Simulation summary

compound & space group & functional & bulk modulus B$_0$ [GPa] \\
\hline
β-ZrSi & Cmcm & GGA-PBEsol & 153 \\
Sr$_2$Cu$_2$AsP & P-6m2, hexagonal & r²SCAN & 68 \\
LaPd$_6$Te$_2$ & I4mm, tetragonal & r²SCAN & 92 \\
Sr$_3$GeO$_5$ & P-43m, cubic & r²SCAN & 90 \\
La$_2$PdPtSi$_4$ & Amm2, orthorhombic & r²SCAN & 118 \\
Ni$_2$PdPtSi$_2$ & P4mm, tetragonal & r²SCAN & 216 \\
TbIrIn & P-62m, hexagonal & r²SCAN & 120 \\
ScPt$_2$In & P6$_3$/mmc, hexagonal & GGA-PBEsol & 154 \\
NdRh3Si2 & Imma & r²SCAN & 183 \\
Ti$_5$ZnSb$_3$ & P6$_3$/mcm, hexagonal & r²SCAN & 125 \\
Sr$_5$La$_2$Sc$_2$Ti$_4$V$_2$Sb$_2$O$_{17}$ & I4/mmm, tetragonal & r²SCAN & 127 \\
Ba$_5$AuP$_2$O & Cmc2$_1$, orthorhombic & r²SCAN+rVV10 & 34 \\
YIrPtGe$_2$ & P4/nmm, tetragonal & r²SCAN & 160 \\
Y2Ir3ZnGe4 & P-4m2 & r²SCAN & 149 \\
Mo12Ga2AlSi & Pmmm & r²SCAN & 247 \\
Li$_2$MgGa & Fm-3m, cubic & GGA-PBEsol & 35 \\